First-principles data

## SrPd2Ga2 (P4/nmm), (101) surface
DFT (r2SCAN) results
work function φ: 2.9 eV

## HfZrPd2Cu2Ga2 (P-4m2)
DFT (r2SCAN) results
worst-axis resistivity scaling figure of merit ρ_0 × λ: 17.4 ×10⁻¹⁶ Ω m²

## Hg2Sb3Cl (C2/c)
r2SCAN+rVV10 results
energy above the convex hull: 15 meV per atom
atomization energy per atom: 2.10 eV atom⁻¹
ρ_calc: 7.25 g/cc
ΔH_f (incl. SOC): -0.240 eV atom⁻¹

## Au3Ag7In2 (P3m1), lithium replacing silver (Li_Ag) (site 1 of 7), 1 out of 28
DFT (r2SCAN) results
substitution energy E_sub: -0.8 eV